Calculations on In5PN2Sb2 (C2/m) with vdW-DF-cx yield a density of states N(E) averaged over approximately E_F ± 0.2 eV of 0.300 states/eV per atom.
Calculations on BeZn2Te2Se (Cm, no. 8) with r2SCAN meta-GGA yield a shear modulus (VRH average) of 30.11 GPa, an E_VRH of 76.75 GPa, a ν_VRH of 0.275, a polycrystalline longitudinal sound velocity of 4.269 km s⁻¹ and a transverse elastic wave velocity in the polycrystal of 2.380 km s⁻¹.
Calculations on Mn5Nb(PO4)6 (P1, no. 1) with HSE06 hybrid DFT yield a calculated minimum vertical gap between the valence and conduction bands of 2.84 eV.
Calculations on RbTl2InBr4 (P2/m, no. 10) with HSE06 hybrid DFT yield a calculated energy gap of 2.5 eV.
Calculations on Al2SnTe(101) (I-42d, no. 122) (outermost layer a half layer of Al, subsurface Te, from the bulk band edges) with r2SCAN+rVV10 yield a surface electron affinity χ of 3.5 eV.
With r2SCAN meta-GGA, we obtain for Ca2BiTaO6 (R-3, no. 148) a lowest Γ-point phonon frequency excluding acoustic modes (imaginary reported as negative) of 74.81 1/cm, an ε_∞ (isotropic average) of 4.989, an isotropically averaged refractive index n(λ → ∞) of 2.233 and a double refraction (n_e − n_o) of -0.036.
Calculations on CdSe (cadmium selenide) (P63/m, no. 176) with r2SCAN+rVV10 yield a u_rms,∥c(Cd, 298 K) of 0.185 Å, an rms vibrational amplitude of cadmium in a direction perpendicular to c at 298 K of 0.206 Å, a u_rms,∥c(Se, 298 K) of 0.155 Å and an rms vibrational amplitude of selenium in a direction perpendicular to c at 298 K of 0.197 Å.
With r2SCAN+U, we obtain for Mg2ScMoO6 (P1) a 44 component of the elastic stiffness tensor in Voigt notation of 87.1 GPa, a 55 component of the elastic stiffness tensor in Voigt notation of 80.8 GPa, a 66 component of the elastic stiffness tensor in Voigt notation of 87.7 GPa, a 14 component of the elastic stiffness tensor in Voigt notation of 2.6 GPa, a 15 component of the elastic stiffness tensor in Voigt notation of -11.3 GPa and a 16 component of the elastic stiffness tensor in Voigt notation of 3.7 GPa.
With r2SCAN-L, we obtain for PdPbI6 (R-3m, no. 166) ((0001) in-plane biaxial strain of -0.75%) a V/N of 43 Å^3/atom.
With r2SCAN meta-GGA, we obtain for Y3ZnN (Pm-3m) a volume-specific absorption cross-section σ_abs/V of a small sphere in H₂O (400–700 nm) of 15 μm²/μm³ and a volume-specific absorption cross-section σ_abs/V of a small sphere in H₂O (700–1350 nm) of 5.7 μm²/μm³.
Calculations on ScCoBC (Pm, no. 6) (Pm configuration, 33% heteroatomic pairs) with DFT-LDA yield a calculated energy gap of 0.0 eV.
Calculations on BaMgBe2Cl8 (R-3, no. 148) with r2SCAN meta-GGA yield an electron DOS mass m_de of 1.6 m_e, a CB effective density of states at 300 K of 5e+19 cm⁻³, a gap to the next-higher conduction band of 0.74 eV, an effective mass of a hole (m*_h) of 9.9 m_e, a m_dh* of 17 m_e and a valence-band effective DOS at 300 K of 1.8e+21 cm⁻³.
Calculations on NbFeP (F-43m, no. 216) with r2SCAN meta-GGA yield a lowest Γ-point phonon frequency excluding acoustic modes (imaginary reported as negative) of 292.6 1/cm, an isotropic average of the lattice thermal conductivity tensor at 300 K of 29.73 W/m·K and an isotropic average of the lattice thermal conductivity tensor at 300 K in the absence of isotopic disorder of 30.11 W/m·K.
With HSE06 hybrid DFT, we obtain for hexagonal germania a calculated minimum direct band gap of 5.633 eV. In experiments on it, the band gap is 6.6 eV (hexagonal, quartz type).
Calculations on Rb2GdYO4 (P-3m1, no. 164) with r2SCAN meta-GGA yield an electron DOS mass m_de of 1.5 m_e, a CB effective density of states at 300 K of 4.7e+19 cm⁻³, a gap to the next-higher conduction band in the same spin channel of 0.06 eV, an effective mass of a hole (m*_h) of 4.2 m_e, a m_dh* of 7.1 m_e and a valence-band effective DOS at 300 K of 4.8e+20 cm⁻³.
With PET-OMAD-S (machine-learned potential), we obtain for BeCd3S4 (I-42m, no. 121) (ε_[110] = +2%, uniaxial) a V/N of 22 Å^3/atom.